Simulation summary

| Crystal | Space group | Method | Result |
|---|---|---|---|
| cubic Ca2Ge | - | DFT-PBEsol | unit cell volume 359.9 Å³; number of formula units Z 4 |
| Al3GaO6 | R3 | DFT-PBEsol | unit cell volume (hexagonal axes) 265.3 Å³; number of formula units Z 3 |
| ordered Hf0.5Zr0.5O2 | Cmmm | PET-OMat-S (machine-learned potential) | unit cell volume (12 atoms) 154.7 Å³ |
| O2PbSTi | P4mm | DFT-PBEsol | unit cell volume 81.99 Å³; number of formula units Z 1 |
| Pb2CdI6 | P-31m | r2SCAN+D3(BJ) | unit cell volume 369.4 Å³; number of atoms in the cell 9 |
| Co2TaGa | Fm-3m | DFT-r2SCAN | unit cell volume (16 atoms) 206.2 Å³ |
| CoSn4 | Ccce | N12 | unit cell volume (Z = 4) 427.0 Å³ |
| Hg3MgS4 | P-4m2 | PET-MAD-S 1.6 (machine-learned potential) | unit cell volume 201.8 Å³; number of formula units Z 1 |